{"formula": "TaAl", "sg": "P4/mmm", "xc": "DFT (LDA)", "lowest zone-centre optic mode frequency (negative when imaginary) [cm⁻¹]": 218.4}